Simulation summary

Within r²SCAN, a TaMoC(001) slab (P4/nmm) (outermost layer TaC, subsurface Mo) is found to have a Ta surface-atom displacement along the outward normal, referenced to the slab center of -0.16 Å and a C surface-atom displacement along the outward normal, referenced to the slab center of 0.08 Å.